Computed values

Li$_{3}$Ca$_{3}$Zn$_{5}$Sn (Imm2, orthorhombic) by hybrid DFT (HSE06) => calculated band gap 0.00 eV
Rb$_{3}$Sc$_{2}$NpS$_{6}$ (C2/m, monoclinic) by hybrid DFT (HSE06) => calculated band gap 1.77 eV
K$_{23}$In(CN$_{2}$)$_{12}$ (Cm, monoclinic) by B3LYP => calculated band gap 4.34 eV
Mg0.754Zn0.246O (Fm-3m), random alloy by hybrid DFT (HSE06) => calculated band gap 5.03 eV
BiCdO$_{2}$F (P2$_{1}$/m, monoclinic) by hybrid DFT (HSE06) => calculated band gap 3.87 eV
SrCd2AgZn (Fmm2) by hybrid DFT (HSE06) => calculated band gap 0.00 eV
Sr4CaMg5 (P4/mmm) by DFT (r2SCAN) => calculated band gap 0.00 eV
Ba$_{2}$MoO$_{5}$ (I4mm, tetragonal) by hybrid DFT (HSE06) => calculated band gap 4.70 eV